DFT results

monoclinic Cu3Ag2In [#5] by optPBE-vdW -> unit-cell volume (12 atoms) 190.4 Å³
orthorhombic Sc4PtTe [#62] by r2SCAN meta-GGA -> unit-cell volume 524.6 Å³, number of formula units Z 4, volume per atom 21.86 Å³